compound	symmetry	functional	Reuss bulk modulus at 300 K by r2SCAN+U [GPa]
Mo₂Si₂O₇	P2₁/c, No. 14	r2SCAN+U, Reuss's bound at 300 K	162.4